Computed values

r2SCAN meta-GGA gives shandite-type Co3Sn2S2 (remark: metallic, and in good metals electrons carry most of the heat) a bulk over shear modulus of 1.78, a longitudinal sound speed of 5.18 km/s, a transverse sound speed of 2.94 km/s, a mean sound speed of 3.26 km/s, a Debye temperature of 390 K and a minimum lattice thermal conductivity of 0.99 W/(m K).

r2SCAN meta-GGA predicts that ordered Ba0.5Ca0.5InSn [P-3m1] (remark: metallic, and in good metals electrons carry most of the heat) has a bulk over shear modulus of 1.55, a longitudinal sound speed of 3.54 km/s, a transverse sound speed of 2.09 km/s, a mean sound speed of 2.31 km/s, a Debye temperature of 216 K and a minimum lattice thermal conductivity of 0.42 W/(m K).